Ca2ZrSnO6 (R3), at 600 kelvin by r²SCAN → force from third-order IFCs as % of that from second-order IFCs at classical thermal displacements 21, percentage contribution of four-phonon processes to the scattering of heat-carrying phonons 9, 100 × κ_C/(κ_P + κ_C) 18
Ca2Ir3AuGa4 (P-4m2) by r²SCAN → volume per atom 18.4 Å³ per atom
F-43m BeTe (110) on P-4m2 InGaP2 (112) [zincblende (110)] by r2SCAN+rVV10 with dielectric-dependent hybrid r2SCAN band edges (remark: not checked against measurements) → valence band offset ΔE_v (positive if lower in InGaP2) 0.06 eV, conduction band offset ΔE_c (positive if lower in InGaP2) 0.89 eV
BiScTe3 (P2/m), temperature: 600, bands: hse06, carriers: electrons, doping: 19 by strained cells' stresses (r2SCAN+rVV10) → longitudinal modulus used as AMSET input 54 GPa